formula  system  theory  electron drift mobility in the field direction from Monte Carlo simulation [cm²/(V s)]
defect chalcopyrite zinc aluminum telluride  bands: r2scan, direction: fastest, kelvin: 300, field: 100, length: 50  Monte Carlo on r2SCAN's valleys  150